Within r2SCAN+rVV10, monoclinic TaOI2 in C2/m (at 300 K) is found to have a median speed (heat carriers along the worst direction) of 1.0 km/s and a median lifetime (heat carriers along the worst direction) of 73 ps.
Within DFT (r2SCAN), orthorhombic Mo2C is found to have a highest phonon energy of 86 meV.
Within DFT (r2SCAN), a (011) slab of orthorhombic Pt2Nb in Immm (Pt-terminated, with Nb beneath) is found to have an outer atoms move out from slab middle (Pt) of -0.05 Å.
A (10-10) slab of hexagonal MnGe in P6/mmm (7.2 Å film) was studied in DFT (r2SCAN), where its mean distance to the nearest neighbour equals 2.485 Å, its distance between the film's outermost nuclei equals 5.739 Å and its shortest distance between two atoms equals 2.455 Å.